With r²SCAN+U, we obtain for Cs4U3Si4O17 in Cm a magnetic moment of 4.00 μB/formula unit.
Calculations on CsNbBr3 in P63/mmc with HSE06 yield a magnetic moment per formula unit of 0.00 μB.
Calculations on Sc2Br3Cl in C2/m with r²SCAN+rVV10 yield a total magnetization per formula unit of 0.00 μ_B.
With r²SCAN, we obtain for Co3Cu5 in P-3m1 (remark: the magnetic order is undecided) a total magnetic moment of 5.49 μB/formula unit.
With r²SCANh, we obtain for SrAg7FeV7F48 in Cm (remark: the magnetic order is undecided) a magnetic moment of 4.00 μB/formula unit.
With r²SCAN+D4, we obtain for ScBr3 in P-31m a magnetic moment of 0.00 μB per formula unit.
With r²SCAN+rVV10, we obtain for CsCeTeCl2 in Cmcm a magnetic moment of 0.00 μB per formula unit.
Calculations on Ta2Te in P4/nmm with rev-vdW-DF2 yield a net magnetic moment of 0.00 μB/formula unit.
Calculations on BeB2O4 in I-42d with HSE06 yield a total magnetic moment per formula unit of 0.00 μB.
Calculations on BaCe2Rh6 in R-3m with PBE yield a total spin moment per formula unit of 0.00 μB.
With TPSS, we obtain for NbMoCo6 in P4/mmm (remark: another spin order may be lower) a magnetic moment per formula unit of 2.12 μB.
Calculations on La2NbO4 in I-4m2 with r²SCAN yield a magnetic moment of 0.00 μB/formula unit.
Calculations on FeCuGe in Cmcm with HSE06 yield a magnetic moment of 0.00 μB/formula unit.
Calculations on ScPdAl in Pnma with r²SCAN yield a total magnetization per formula unit of 0.00 μ_B.
Calculations on Ag2Te in P212121 with PBE yield a net moment per formula unit of 0.00 μB.
With r²SCAN, we obtain for LaMgAl3 in I4mm a magnetic moment of 0.00 μB/formula unit.